ZnNiFeF6 (space group P42nm) | r2SCAN+U | average spin moment ms per Ni site including the moments it induces 2 μB | average spin moment ms per Fe site including the moments it induces 4 μB
ZnAuF6 (space group P21/c) | r2SCAN meta-GGA | average spin moment ms per Au site including the moments it induces 1 μB
Ti2Co2Zn (space group P4/mbm) | r2SCAN meta-GGA | average spin moment ms per Co site including the moments it induces 0.41 μB
PdS2O6F2 (space group P-3) | r2SCAN+rVV10 | average spin moment ms per Pd site including the moments it induces 2 μB
MgFeTeO6 (space group P312) | r2SCAN+U | average spin moment ms per Fe site including the moments it induces 4 μB
ThCr2Si2-type TlCo2Se2 | r2SCAN meta-GGA | average spin moment ms per Co site including the moments it induces 2.4 μB
Ca2RhIrO6 (space group C2/m) | r2SCAN meta-GGA | average spin moment ms per Rh site including the moments it induces 0.65 μB | average spin moment ms per Ir site including the moments it induces 1.34 μB
YBi2MnO6 (space group P1) | r2SCAN+U | average spin moment ms per Mn site including the moments it induces 4 μB
BaLaAu2Sn2 (space group P-3m1) | r2SCAN meta-GGA | average spin moment ms per Ba site including the moments it induces 0.11 μB | average spin moment ms per La site including the moments it induces 0.07 μB | average spin moment ms per Sn site including the moments it induces 0.20 μB
Mg6NiCrO8 (space group P4/mmm) | r2SCAN meta-GGA | average spin moment ms per Ni site including the moments it induces 1.68 μB | average spin moment ms per Cr site including the moments it induces 3.6 μB
ScFeCoB2 (space group I-4m2) | r2SCAN meta-GGA | average spin moment ms per Fe site including the moments it induces 2.01 μB | average spin moment ms per Co site including the moments it induces 0.64 μB
VPt2Au (space group P4/mmm) | r2SCAN meta-GGA | average spin moment ms per V site including the moments it induces 1.35 μB
TiCoSi (space group P-62m) | r2SCAN meta-GGA | average spin moment ms per Co site including the moments it induces 0.74 μB
K5TcO4F2 (space group Amm2) | r2SCAN meta-GGA | average spin moment ms per Tc site including the moments it induces 2 μB
BaAuCrTe3 (space group P21/m) | r2SCAN+rVV10 | average spin moment ms per Cr site including the moments it induces 3 μB
NiCl2·6H2O (space group C2/m) | r2SCAN+U+rVV10 | average spin moment ms per Ni site including the moments it induces 2 μB